Computed values

Calculations on AgCuInGaTe$_{4}$ (space group I$\bar{4}$) (at 300 K) with r²SCAN+rVV10 yield a lattice thermal conductivity along the a axis within a single 100 nm grain of 1.8 W/mK, an intragranular κ$_{lat}$ along the b axis (grain size 100 nm) of 1.8 W/mK and a lattice thermal conductivity along the c axis within a single 100 nm grain of 1.6 W/mK.